Calculated properties

Ca1 Si1 Zn1 (Cmcm) by SG4 → conventional cell volume 244.3 Å³, number of formula units Z 4
Co2 Li1 Si1 (Fm-3m) by MS1 → conventional cell volume (16 atoms) 157.1 Å³, volume per atom 9.819 Å³
Ti3Ir3Al2 (R3m) by r²SCAN → conventional cell volume (hexagonal axes) 349.7 Å³, number of atoms in the cell 24
F3 Rb1 (I41/amd) by r2SCAN+rVV10 → conventional cell volume (16 atoms) 275.7 Å³
Al3 Ga2 Mg2 (C2/m) by r²SCAN → conventional cell volume (14 atoms) 254.4 Å³
Pd4Ge (P2/m) by GGA-PBEsol → conventional cell volume (Z = 1) 77.35 Å³, volume per atom 15.47 Å³
B2 HfIr (Pm-3m) by LAK → conventional cell volume 35.72 Å³, number of atoms in the cell 2, volume per atom 17.86 Å³
H6 Sn1 Ti1 (Fm-3m) by optB86b-vdW → conventional cell volume 432.6 Å³, number of formula units Z 4
Pt1 Se4 (P21/c) by r2SCAN+rVV10 → conventional cell volume 227.5 Å³, number of formula units Z 2, volume per atom 22.75 Å³
K2AsP (P212121) by r2SCAN+rVV10 → conventional cell volume (16 atoms) 460.5 Å³, volume per atom 28.78 Å³
Ce3 In1 S6 (P21212) by r²SCAN → conventional cell volume 937.2 Å³, number of formula units Z 4
Al1 B2 Ga3 N6 (Cm) by rev-vdW-DF2 → conventional cell volume (24 atoms) 309.9 Å³, volume per atom 12.91 Å³
Zn3Y2Mn (P4/mmm) by GGA-PBEsol → conventional cell volume (Z = 1) 112.7 Å³
Heusler YPd2Pb (Fm-3m) by r²SCAN → conventional cell volume (Z = 4) 320.3 Å³
cubic zirconia by r²SCAN → conventional cell volume 132.0 Å³, number of atoms in the cell 12, volume per atom 11.00 Å³
Au3 Ca4 Cu1 Ga2 (Cm) by PET-OMat-S (machine-learned potential) → conventional cell volume (Z = 2) 462.9 Å³
Bi1 Pb1 (R-3m) by GGA-PBE → conventional cell volume (hexagonal axes) 192.9 Å³, number of atoms in the cell 6, volume per atom 32.16 Å³
Ni5Li2Sn (I4/mmm) by GGA-PBEsol → conventional cell volume 184.2 Å³, number of atoms in the cell 16
Bi2 Pb2 Se5 (P-3m1) by LDA → conventional cell volume (Z = 1) 247.2 Å³
C6 Hf1 Mo1 Si4 (Pmm2) by MACE-MPA-0 (machine-learned potential) → conventional cell volume 139.6 Å³, number of formula units Z 1
HfSn6Te8 (R-3) by r2SCAN+rVV10 → conventional cell volume (hexagonal axes) 1586 Å³, number of atoms in the cell 45
CaZr2O5 (P21/c) by HSE → conventional cell volume (Z = 4) 357.8 Å³
Mn4 Sc1 Ti3 (Im-3m) by r²SCAN → conventional cell volume 255.7 Å³, number of atoms in the cell 16
Ge3 S1 Sn2 Te4 (C2/m) by SevenNet-l3i5 (machine-learned potential) → conventional cell volume 557.6 Å³, number of formula units Z 2
wurtzite InAs (P63mc) by optB88-vdW → conventional cell volume 118.0 Å³, number of formula units Z 2, volume per atom 29.51 Å³
Rb4Au4Se3S (Imm2) by PET-OMAD-S (machine-learned potential) → conventional cell volume 750.2 Å³, number of formula units Z 2, volume per atom 31.26 Å³
B6 Fe19 Tb5 (P6/mmm) by GGA-PBE → conventional cell volume 379.2 Å³, number of formula units Z 1, volume per atom 12.64 Å³
Ge1 Mg4 N4 (P-1) by r²SCAN → conventional cell volume (Z = 2) 207.4 Å³
AlB2-type yttrium diboride by PET-OMat-S (machine-learned potential) → conventional cell volume 36.27 Å³, number of atoms in the cell 3
InBNP (P-6m2) by PBE+D3(BJ) → conventional cell volume (4 atoms) 68.53 Å³
ordered Cd0.75Zn0.25Se (R3m) by SevenNet-0 (machine-learned potential) → conventional cell volume (hexagonal axes) 679.8 Å³, number of atoms in the cell 24
Si11 Sn1 (Pmm2) by r²SCAN → conventional cell volume (12 atoms) 253.6 Å³